DFT results

[HSE] gadolinium zirconium oxide Gd2ZrO5 (#63): theoretical Eg (direct) = 5.59 eV
[r2SCAN+rVV10] InGe6Te8 (#148): EFG tensor eigenvalue Vzz for In = 0.01 ×10²¹ V/m², EFG tensor eigenvalue Vzz for Ge = -3.94 ×10²¹ V/m², electric field gradient asymmetry η at the germanium nucleus = 0.80, unsigned quadrupole coupling constant (QCC) of Ge = 18.7 MHz, highest NQR transition frequency for Ge = 2.94 MHz